Computed values

Calculations on amorphous Se37Si34Te29 with r²SCAN+rVV10 (remark: a learned potential made the glass) yield a density of 3.76 g/cm³.
With r²SCAN, we obtain for GaPdNa8 (space group P4/nmm) a density of 1.84 g/cm³, an energy above competing phases of 26 meV/atom, a cohesive energy of 1.67 eV/atom and a states at Fermi level of 0.39 per eV per atom.
With r²SCAN, we obtain for FeNi (space group R-3m) a density of 8.48 g/cm³, an energy above competing phases of 107 meV/atom, a cohesive energy of 4.66 eV/atom and a states at Fermi level of 0.92 per eV per atom. Experiment gives FeNi (tetrataenite, P4/mmm) a density of 8.275 g/cm³ (calculated from cell).
With r²SCAN+rVV10, we obtain for amorphous Se58Ge35Ga7 (remark: a learned potential made the glass) a density of 4.542 g/cm³, a Young's modulus of 24.501 GPa, a mean coordination of 2.878, a mean bond length of 2.431 Å and a formation energy of -0.242 eV/atom.
Calculations on amorphous Se79Ge21 with a learned potential yield a density of 3.948 g/cm³, a number density of 30.620 atoms/nm³ and a mean coordination of 2.423.
With r²SCAN+U, we obtain for Fe12LaKO20 (space group F23) a density of 3.88 g/cm³ and an energy above competing phases of 141 meV/atom.
Calculations on amorphous Cu56Y21Si15Al8 with r²SCAN (remark: a learned potential made the glass) yield a density of 6.23 g/cm³.
Calculations on amorphous Si65Ta26Al9 oxynitride with 11% N with a learned potential yield a density of 3.664 g/cm³, a number density of 66.364 atoms/nm³ and a mean coordination of the cations of 4.258.
Calculations on NbO4SeF (space group P21/c) with r²SCAN+rVV10 yield a density of 4.29 g/cm³, an energy above competing phases of 4 meV/atom and a cohesive energy of 5.20 eV/atom.
Calculations on Y2Eu2Se5 (space group C2/m) with r²SCAN yield a density of 5.47 g/cm³, an energy above competing phases of 18 meV/atom, a cohesive energy of 5.06 eV/atom and a states at Fermi level of 0.11 per eV per atom.
Calculations on Ru2Ni2Ac2PbBaO12 (space group R-3) with r²SCAN yield a density of 8.60 g/cm³ and a cohesive energy of 5.49 eV/atom.
Calculations on BeMgBN (space group P63/mmc) with r²SCAN yield a density of 2.89 g/cm³, an energy above competing phases of 41 meV/atom, a cohesive energy of 4.91 eV/atom and a states at Fermi level of 0.08 per eV per atom.
With r²SCAN+U, we obtain for MoMn2MgO6 (space group Ibca) a density of 4.90 g/cm³ and an energy above competing phases of 38 meV/atom.
With r²SCAN+rVV10, we obtain for amorphous Al0.93Sr0.07OxNy (N/(N+O) = 0.3) (remark: a learned potential made the glass) a density of 3.275 g/cm³, a Young's modulus of 172.749 GPa, a mean coordination of the cations of 4.515, a mean bond length of 1.927 Å and a formation energy of -2.612 eV/atom.
Calculations on amorphous Hf0.52Ti0.48O2 with r²SCAN+rVV10 (remark: a learned potential made the glass) yield a density of 7.001 g/cm³, a Young's modulus of 120.088 GPa, a mean coordination of the cations of 6.085, a mean bond length of 2.033 Å and a formation energy of -3.515 eV/atom.
With r²SCAN, we obtain for amorphous Fe61B20Hf19 (remark: a learned potential made the glass) a density of 9.50 g/cm³.
With r²SCAN+rVV10, we obtain for amorphous SiO2-doped Al2O3 (19.8 mol% SiO2) (remark: a learned potential made the glass) a density of 3.05 g/cm³.
Calculations on InAsS3 (space group Cmc21) with r²SCAN+rVV10 (remark: elastically unstable) yield a density of 4.36 g/cm³.
With r²SCAN+rVV10, we obtain for amorphous Se60Ge24S16 (remark: a learned potential made the glass) a density of 3.80 g/cm³.
With r²SCAN, we obtain for SnZn3Rh4 (space group R-3m) a density of 10.68 g/cm³, an energy above competing phases of -1 meV/atom, a cohesive energy of 4.20 eV/atom and a states at Fermi level of 0.30 per eV per atom.
Calculations on BiInCs2Cl6 (space group Fm-3m) with HSE06 yield a density of 3.566 g/cm³, a mean distance to the nearest neighbour of 3.006 Å, a lattice constant a of 11.43 Å and a mean distance from the In site to its 6 nearest neighbours of 3.008 Å.
Calculations on PtRh2ScB (space group P4/mmm) with PBEsol yield a density of 10.95 g/cm³, a mean distance to the nearest neighbour of 2.223 Å, a lattice constant a of 4.105 Å, a lattice constant c of 4.111 Å and a mean distance from the Pt site to its 2 nearest neighbours of 2.055 Å.
Calculations on La3SbBi2 (space group P-3m1) with r²SCAN yield a density of 7.271 g/cm³, a mean distance to the nearest neighbour of 3.307 Å, a lattice constant a of 4.687 Å, a lattice constant c of 11.48 Å and a mean distance from the La site to its 6 nearest neighbours of 3.314 Å.
With r²SCAN, we obtain for sillenite-type AlBi12O20 a density of 9.19 g/cm³.
Calculations on PtCs2Te3 (space group Cmcm) with r²SCAN+rVV10 yield a density of 5.74 g/cm³, an energy above competing phases of 27 meV/atom and a cohesive energy of 3.40 eV/atom.
Calculations on Mg4B6O14 (space group Fmm2) with r²SCAN yield a density of 2.94 g/cm³ and a cohesive energy of 6.12 eV/atom.
With r²SCAN+rVV10, we obtain for η-AuSn4 (space group Ccce) a density of 8.91 g/cm³, an energy above competing phases of 55 meV/atom, a cohesive energy of 3.55 eV/atom and a states at Fermi level of 0.41 per eV per atom. Experimentally, AuSn4 (Aea2) has a density of 8.931 g/cm³ (297.8 K, specific gravity of alloy at this composition).
Calculations on TiW2O6 (space group P-421m) with r²SCAN+U yield a density of 8.37 g/cm³, an energy above competing phases of 6 meV/atom and a states at Fermi level of 0.03 per eV per atom.
With r²SCAN, we obtain for Sc2Sr3O6 (space group I4/mmm) a density of 4.51 g/cm³, an energy above competing phases of 35 meV/atom and a cohesive energy of 6.14 eV/atom.
With r²SCAN, we obtain for AuAg2TlS2 (space group C2/c) a density of 7.291 g/cm³, a mean distance to the nearest neighbour of 2.528 Å, a lattice constant a of 10.04 Å, a lattice constant b of 6.002 Å, a lattice constant c of 10.30 Å and a β of the conventional cell of 91.19 °.
Calculations on AlSiO2N (space group Pca21) with r²SCAN yield a density of 2.69 g/cm³, an energy above competing phases of 44 meV/atom and a cohesive energy of 6.27 eV/atom.
Calculations on Nb6PbSe16 (space group Amm2) with r²SCAN yield a density of 5.531 g/cm³, a mean distance to the nearest neighbour of 2.507 Å, a lattice constant a of 4.948 Å, a lattice constant b of 13.40 Å, a lattice constant c of 18.37 Å and a mean distance from the Se site to its first shell of neighbours of 2.587 Å.